* PbNi₆Y₁₂ (Im3̄): r²SCAN 6p orbital population per Pb atom (occupied states) 3.3, lead 6p band centre (filled states only, Fermi level at zero) -2.07 eV
* Zn₃Sn/a-SiO₂ interface: r²SCAN (remark: a learned potential made the glass) EWF 4.285 eV, Φm of the separated electrode 4.293 eV, work of adhesion Wad for rigid separation 0.122 J m-2
* VSiO₃ (C2/c): r2SCAN+U stiffness coefficient c44 68.2 GPa, stiffness coefficient c55 83.0 GPa, stiffness coefficient c66 97.6 GPa, stiffness coefficient c15 20.8 GPa, stiffness coefficient c25 11.0 GPa, stiffness coefficient c35 35.9 GPa
* Mo₂W (P1̄), under biaxial strain of +3% in the (010) plane: HSE electronic density of states near the Fermi level (within about 0.2 eV) 0.408 states/eV per atom, E(ε) − E(0) 43.13 meV atom⁻¹, average in-plane stress (tensile positive) 14.15 GPa